Simulation summary

| compound | space group | method | result |
|---|---|---|---|
| Au | Fm-3m | GGA-PBE | volume of the conventional unit cell (4 atoms) 71.42 Å³ |
| Fr2AgBiBr6 | Fm-3m | r2SCAN+rVV10 | volume of the conventional unit cell 1431 Å³; number of formula units Z 4 |
| LiBaBiI3Cl3 | P1 | SevenNet-l3i5 (machine-learned potential) | volume of the conventional unit cell 331.1 Å³; number of formula units Z 1 |
| PtSbTe | Pmn21 | PET-OMat-S (machine-learned potential) | volume of the conventional unit cell 152.9 Å³; number of atoms in the cell 6 |
| cubic MgZrF6 | - | TM | volume of the conventional unit cell (32 atoms) 507.2 Å³; volume per atom 15.85 Å³ |
| cubic perovskite YAlO3 | - | GGA-PBEsol | volume of the conventional unit cell 49.68 Å³; number of atoms in the cell 5 |
| Mg2La3B | P2/m | r2SCAN meta-GGA | volume of the conventional unit cell 175.2 Å³; number of formula units Z 1 |
| Pb2SnTiO6 | Pm | PBEsol+U | volume of the conventional unit cell (Z = 1) 131.6 Å³ |
| PtNiGeSi | P21/m | GGA-PBE | volume of the conventional unit cell 117.1 Å³; number of atoms in the cell 8; volume per atom 14.64 Å³ |
| InAl3P3As | Pmm2 | PET-MAD-S 1.6 (machine-learned potential) | volume of the conventional unit cell 178.7 Å³; number of atoms in the cell 8; volume per atom 22.34 Å³ |
| Ta4AsP3 | Cm | HSE06 hybrid DFT | volume of the conventional unit cell 255.6 Å³; number of formula units Z 2; volume per atom 15.98 Å³ |
| Cs4N3Cl3 | Cm | GGA-PBEsol | volume of the conventional unit cell 716.5 Å³; number of atoms in the cell 20 |